We ran DFT-r2SCAN on tetragonal Ba₅Si₂Te [I4/mcm, No. 140] and found that its orbital-resolved DOS at EF for Ba 5d (eV⁻¹ per Ba atom) is 0.81, its orbital-resolved DOS at EF for Si 3p (eV⁻¹ per Si atom) is 0.18, its orbital-resolved DOS at EF for Te 5s (eV⁻¹ per Te atom) is 0.035 and its orbital-resolved DOS at EF for Te 5p (eV⁻¹ per Te atom) is 0.037.